DFT results

r2SCAN+rVV10 predicts that SnInAsSe [P3m1] has a band gap pressure coefficient of -98.9 meV/GPa, a computed band gap volume deformation potential of 2.49 eV, a computed direct-gap volume deformation potential aV of 2.07 eV and a bulk modulus B of 25.2 GPa.

r2SCAN+rVV10 gives CdHg₂MgSe₄ [I-42m] a band gap pressure coefficient of 42.7 meV/GPa, a computed band gap volume deformation potential of -2.25 eV, a computed direct-gap volume deformation potential aV of -2.25 eV and a bulk modulus B of 52.6 GPa.

DFT-r2SCAN gives Ag₃LaP₂S₈ [C2/c] a band gap pressure coefficient of -22.2 meV/GPa, a computed band gap volume deformation potential of 0.83 eV, a computed direct-gap volume deformation potential aV of 0.63 eV and a bulk modulus B of 37.3 GPa.

r2SCAN+U gives Mn2CrSbO6 [P21/c] a band gap pressure coefficient of 12.2 meV/GPa, a computed band gap volume deformation potential of -2.36 eV, a computed direct-gap volume deformation potential aV of -1.98 eV, a d ln μ/d ln V of the magnetic moment μ of 0.13 and a bulk modulus B of 193 GPa.

r2SCAN+rVV10 predicts that Tl₅Se₂Cl [P4/ncc] has a band gap pressure coefficient of -171 meV/GPa, a computed band gap volume deformation potential of 4.41 eV, a computed direct-gap volume deformation potential aV of 4.41 eV and a bulk modulus B of 25.8 GPa.

DFT-r2SCAN predicts that Y2Hf2O5S2 [I4/mmm] has a band gap pressure coefficient of -15.9 meV/GPa, a computed band gap volume deformation potential of 2.25 eV, a computed direct-gap volume deformation potential aV of 2.24 eV and a bulk modulus B of 142 GPa.

r2SCAN+rVV10 predicts that InCs₆As₃ [P2₁/m] has a band gap pressure coefficient of 227 meV/GPa, a computed band gap volume deformation potential of -3.96 eV, a computed direct-gap volume deformation potential aV of -3.79 eV and a bulk modulus B of 17.5 GPa.

DFT-r2SCAN gives RuSbP [Pmn2₁] a band gap pressure coefficient of 1.3 meV/GPa, a computed band gap volume deformation potential of -0.20 eV, a computed direct-gap volume deformation potential aV of -1.07 eV and a bulk modulus B of 152 GPa.

r2SCAN+rVV10 predicts that Sb₃AsS₆ [Cmc2₁] has a band gap pressure coefficient of -10.6 meV/GPa, a computed band gap volume deformation potential of 0.16 eV, a computed direct-gap volume deformation potential aV of -0.16 eV and a bulk modulus B of 14.8 GPa.

r2SCAN+rVV10 predicts that Ba₄P₂O [I4/mmm] has a band gap pressure coefficient of -34.7 meV/GPa, a computed band gap volume deformation potential of 1.62 eV, a computed direct-gap volume deformation potential aV of 1.62 eV and a bulk modulus B of 46.5 GPa.

r2SCAN+U gives sodium ferrate (Na₂FeO₄) [Cmcm] a band gap pressure coefficient of -0.5 meV/GPa, a computed band gap volume deformation potential of 0.02 eV, a computed direct-gap volume deformation potential aV of -0.12 eV, a d ln μ/d ln V of the magnetic moment μ of 0.11 and a bulk modulus B of 44.0 GPa.

r2SCAN+rVV10 gives BiSiTe3 [P-31m] a band gap pressure coefficient of -227 meV/GPa, a computed band gap volume deformation potential of 4.67 eV, a computed direct-gap volume deformation potential aV of 2.98 eV and a bulk modulus B of 20.6 GPa.